Simulation summary

crystal, space group, system, functional, result
Ti3Sb(1 1 1) surface, Pm-3m, thickness t = 11.8 Å, PBEsol+DMFT, largest long-lived d-shell local moment in the paramagnetic state 0.398 Bohr magnetons; maximum instantaneous local moment of a d shell 1.728 Bohr magnetons; quasiparticle mass enhancement 1.325
ordered Co2FeSi0.75Ge0.25, Pm-3m, -, PBEsol+DMFT, largest long-lived d-shell local moment in the paramagnetic state 2.537 Bohr magnetons; maximum instantaneous local moment of a d shell 2.736 Bohr magnetons
NbNi2, Fd-3m, -, PBEsol+DMFT, largest long-lived d-shell local moment in the paramagnetic state 0.299 Bohr magnetons; maximum instantaneous local moment of a d shell 1.781 Bohr magnetons; quasiparticle mass enhancement 1.363
CaMnSi2O6, R-3, "ε_[11-20] = -2%, uniaxial", PBEsol+DMFT, largest long-lived d-shell local moment in the paramagnetic state 4.869 Bohr magnetons; maximum instantaneous local moment of a d shell 4.882 Bohr magnetons
Ni7Ge, Pmm2, -, PBEsol+DMFT, largest long-lived d-shell local moment in the paramagnetic state 0.298 Bohr magnetons; maximum instantaneous local moment of a d shell 1.040 Bohr magnetons; quasiparticle mass enhancement 1.929
1T-lithium titanium disulfide, -, -, PBEsol+DMFT, largest long-lived d-shell local moment in the paramagnetic state 0.299 Bohr magnetons; maximum instantaneous local moment of a d shell 1.539 Bohr magnetons; quasiparticle mass enhancement 1.336
NiAgCu2(1 0 0) surface, I4/mmm, thickness t = 7.5 Å, PBEsol+DMFT, largest long-lived d-shell local moment in the paramagnetic state 0.523 Bohr magnetons; maximum instantaneous local moment of a d shell 0.985 Bohr magnetons; quasiparticle mass enhancement 2.089
WV2O6, P42/mnm, -, PBEsol+DMFT, largest long-lived d-shell local moment in the paramagnetic state 1.909 Bohr magnetons; maximum instantaneous local moment of a d shell 2.153 Bohr magnetons